Computed values

| Formula | Space group | Functional | Static dielectric constant |
|---|---|---|---|
| Pr2Ta2O7Cl2 | C2/m | r2SCAN meta-GGA | 25.0 |